DFT results

compound; symmetry; theory; result
monoclinic Zn2MnTe3; Cc; r²SCAN+rVV10; "volume of the conventional unit cell 697.0 Å³; number of formula units Z 4"
As2Te2Se; Cm; DFT-r2SCAN; "volume of the conventional unit cell (Z = 2) 361.4 Å³; volume per atom 36.14 Å³"
tetragonal CaY2GaO; P4/mmm; DFT-r2SCAN; "volume of the conventional unit cell 103.7 Å³; number of atoms in the cell 5; volume per atom 20.74 Å³"
triclinic C11H9N3; P-1; r²SCAN+rVV10; volume of the conventional unit cell (46 atoms) 435.2 Å³
orthorhombic K2CuSb; Cmcm; DFT-r2SCAN; "volume of the conventional unit cell 519.4 Å³; number of formula units Z 4"
orthorhombic Ni5Ge; Cmme; DFT-r2SCAN; volume of the conventional unit cell (24 atoms) 261.1 Å³
CsCd4P2As; P4/mmm; DFT-PBEsol; "volume of the conventional unit cell 206.7 Å³; number of atoms in the cell 8; volume per atom 25.84 Å³"
orthorhombic LaAg2Si2; Fmmm; BLYP; "volume of the conventional unit cell 427.1 Å³; number of atoms in the cell 20"
rhombohedral KO3Br; R3m; SevenNet-0 (machine-learned potential); volume of the conventional unit cell (hexagonal axes, 15 atoms) 277.7 Å³
beta-ZrNBr; -; optB86b-vdW; "volume of the conventional unit cell (hexagonal axes) 337.5 Å³; number of atoms in the cell 18; volume per atom 18.75 Å³"
tetragonal Ta2FeCoSb2; P-4m2; DFT-r2SCAN; "volume of the conventional unit cell 103.9 Å³; number of formula units Z 1"
monoclinic SnPb3Se2Te2; Pm; rev-vdW-DF2; "volume of the conventional unit cell 255.4 Å³; number of atoms in the cell 8"
trigonal Ge2InSbTe5; P3m1; rev-vdW-DF2; "volume of the conventional unit cell 268.5 Å³; number of formula units Z 1"
tetragonal ZrNbGe2Sb2; P4mm; DFT (LDA); "volume of the conventional unit cell 116.2 Å³; number of atoms in the cell 6"
Mo3Al2C; P4132; DFT-PBEsol; "volume of the conventional unit cell 317.4 Å³; number of formula units Z 4"
cubic Pd3Sn; Fm-3m; SCAN; "volume of the conventional unit cell 254.3 Å³; number of formula units Z 4; volume per atom 15.89 Å³"
orthorhombic LiZn2AlS4; Pmn2_1; DFT-PBE; "volume of the conventional unit cell 322.1 Å³; number of formula units Z 2; volume per atom 20.13 Å³"
TiSi3O8; Cmmm; PET-OMAD-S (machine-learned potential); volume of the conventional unit cell (24 atoms) 203.2 Å³
orthorhombic WVTe4; Amm2; r²SCAN+rVV10; volume of the conventional unit cell (12 atoms) 310.7 Å³
monoclinic SrZrSbPO8; Cm; SevenNet-0 (machine-learned potential); "volume of the conventional unit cell 378.9 Å³; number of atoms in the cell 24"
rock salt SrS; Fm-3m; DFT (LDA); "volume of the conventional unit cell 207.9 Å³; number of formula units Z 4"
hexagonal LaRh6Ge3Si; P-6m2; DFT-r2SCAN; "volume of the conventional unit cell 170.1 Å³; number of atoms in the cell 11; volume per atom 15.46 Å³"
hexagonal RuIr2; P6_3/mmc; DFT-r2SCAN; volume of the conventional unit cell (Z = 2) 83.88 Å³
cubic LiMn2H4; Fd-3m; DFT-r2SCAN; "volume of the conventional unit cell (Z = 8) 434.0 Å³; volume per atom 7.750 Å³"